At the DFT (r2SCAN) level, cubic Zr4Co7Ge6 (Im-3m) shows an elastic constant (C11) of 286 GPa, an elastic constant (C12) of 103 GPa and an elastic constant (C44) of 117 GPa.
At the DFT (r2SCAN) level, rhombohedral Ni17S18 (R-3m) shows a log moment slope with log volume of 1.06 and a hydrostatic bulk modulus of 108 GPa.
According to DFT-LDA, tetragonal La2Zn5Sn3 (P-4m2) (same cell size and shape as La2Zn5Ga3) has a density of states within about 0.2 eV of the Fermi level of 0.329 states/eV per atom.
According to r²SCAN+rVV10, amorphous 78.5ZnO·16.8SnO2·4.7In2O3 (remark: a learned potential made the glass) has a density of 5.932 g/cm³, a Young's modulus of 102.910 GPa, a mean coordination of the cations of 4.596, a mean bond length of 2.026 Å and a formation energy of -1.628 eV/atom.
At the DFT (r2SCAN) level, monoclinic CaMg5O6 (131) (C2/m) shows a surface semilocal electron affinity of -0.33 eV and a surface semilocal ionisation energy of 5.04 eV.
According to r²SCAN with spin–orbit coupling, holes in pilsenite (Bi4Te3) (R-3m) (remark: The undoped crystal's own electrons and holes change the coefficient by 10 μV/K or more up to 10¹⁹ per cm³ at 300 K, up to 10²⁰ at 600 K and up to 10²⁰ at 900 K, and the second set's often at heavier doping and lower temperature too. Those values, of which some even have their sign reversed, hang on the overlap, and on giving electrons and holes the same relaxation time. r2SCAN can close a real gap) has a highest power factor over relaxation time (300 K) of 20 ×10¹⁰ W/(m K² s).
At the r²SCAN+rVV10 level, Na2UPuSe4 (P2/m) shows a calculated band gap with spin-orbit coupling of 0.00 eV.
At the DFT (r2SCAN) level, orthorhombic Sr3Ag9Zn2 (Immm) shows a nearest neighbours (Ag–Zn) of 2.68 Å, a nearest neighbours (Ag–Ag) of 2.74 Å and a nearest neighbours (Sr–Ag) of 3.23 Å.
At the DFT (r2SCAN) level, Pt3CuB (C2/m) shows a nearest neighbours (Pt–B) of 2.13 Å and a nearest neighbours (Cu–Cu) of 2.58 Å.
According to r²SCAN+U, rhombohedral SrCr3(BO3)4 (R32) has a bulk modulus of 176 GPa.
According to DFT (r2SCAN), a neutral Cu vacancy (site 3 of 3) in PtCu3 (C2/m) (32-atom cell) has a mean outward shift of the defect site's first shell of neighbours of -0.025 Å and a largest shift of a host atom of 0.030 Å.
According to DFT (r2SCAN), tetragonal Ca2Zn3Al4Sn (P-4m2) has an absorption of a small sphere in water (400 to 700 nm) of 8.8 μm²/μm³ and an absorption of a small sphere in water (700 to 1350 nm) of 5.3 μm²/μm³.
At the r²SCAN+rVV10 level, the Ti6O(0001) (P-31c)/CsS(010) (Immm) interface (remark: this method failed a lab check: work of separation) shows a work of separation of 1.44 J/m².
According to r²SCAN+rVV10 with HSE06 band edges, the BeO(11-20) (P6_3mc)/InAs(110) (F-43m) interface has a valence offset (film less substrate) of -3.34 eV and a conduction offset (film less substrate) of 5.97 eV.
According to HSE06+D3(BJ), PdPbS4 (P2/m) has a density of states within about 0.2 eV of the Fermi level of 0.222 states/eV per atom.
At the r²SCAN+rVV10 level, orthorhombic ordered Cs0.5K0.5CuI2 (I222) shows an energy above hull of 95 meV/atom, a cohesive energy of 2.85 eV/atom, a density of 4.18 g/cm³ and a formation energy with spin-orbit coupling of -0.864 eV/atom.